First-principles data

According to r²SCAN, SrCu2GaAl2 [Cmcm] has a N_4d(EF) of Sr in states/(eV·Sr atom) of 0.28, a N_3d(EF) of Cu in states/(eV·Cu atom) of 0.050, a N_4s(EF) of Ga in states/(eV·Ga atom) of 0.013, a N_4p(EF) of Ga in states/(eV·Ga atom) of 0.093 and a N_3p(EF) of Al in states/(eV·Al atom) of 0.21.
According to r²SCAN, SrZn5 [Pnma] has a N_4d(EF) of Sr in states/(eV·Sr atom) of 0.76 and a N_3d(EF) of Zn in states/(eV·Zn atom) of 0.007.
According to r²SCAN, Y2Ni4RuGe3 [P-4m2, No. 115] has a N_4d(EF) of Y in states/(eV·Y atom) of 0.50, a N_3d(EF) of Ni in states/(eV·Ni atom) of 0.61, a N_4d(EF) of Ru in states/(eV·Ru atom) of 0.62, a N_4s(EF) of Ge in states/(eV·Ge atom) of 0.031 and a N_4p(EF) of Ge in states/(eV·Ge atom) of 0.36.
At the r²SCAN level, Mn3Ni [Pmmn, No. 59] shows a N_3d(EF) of Mn in states/(eV·Mn atom) of 0.22 and a N_3d(EF) of Ni in states/(eV·Ni atom) of 0.16.